monoclinic CrNbHfN3 (No. 15) | PBEsol (remark: another spin order may be lower) | magnetic moment per formula unit 2.14 μB